DFT results

rev-vdW-DF2 run on ZrW2MoSe3S5 [Pm, monoclinic] finished: cell volume V (Z = 1) = 238.4 Å³
MACE-MPA-0+D3(BJ) (machine-learned potential) run on Al3VO4Cl4 [Fmm2, orthorhombic] finished: cell volume V = 777.5 Å³, number of formula units Z = 4
r2SCAN+rVV10 run on CdAl2SiAs4 [I-42m, tetragonal] finished: unit-cell volume (16 atoms) = 370.2 Å³, volume per atom = 23.14 Å³
GGA-PBEsol run on CoPtNi3Cu2Al7 [Amm2, orthorhombic] finished: volume of the conventional unit cell = 347.1 Å³, number of atoms in the cell = 28
DFT-LDA run on SnWO5 [I4mm, tetragonal] finished: cell volume = 251.2 Å³, number of atoms in the cell = 14
PET-OMat-S (machine-learned potential) run on Nb3W6Ta2Mo [Immm, orthorhombic] finished: cell volume V = 405.2 Å³, number of atoms in the cell = 24, volume per atom = 16.88 Å³
HSE06 hybrid DFT run on Au2InGaO4 [P-3m1] finished: volume of the conventional unit cell = 106.9 Å³, number of atoms in the cell = 8
r2SCAN+D4 run on As3TeSe2 [P-3m1] finished: volume of the conventional unit cell (Z = 2) = 292.4 Å³